{"formula": "hexagonal HfPdSb", "sg": "P-62m", "xc": "PBEsol+DMFT", "Sommerfeld coefficient [mJ/(mol K²)]": 6.765}
{"formula": "NiLi6", "sg": "R-3m", "xc": "PBEsol+DMFT", "Sommerfeld coefficient [mJ/(mol K²)]": 7.532}
{"formula": "CoGe", "sg": "Pnma", "xc": "PBEsol+DMFT", "Sommerfeld coefficient [mJ/(mol K²)]": 5.306}
{"formula": "tetragonal Ti5Co4Pt", "sg": "P4/mmm", "xc": "PBEsol+DMFT", "Sommerfeld coefficient [mJ/(mol K²)]": 45.38}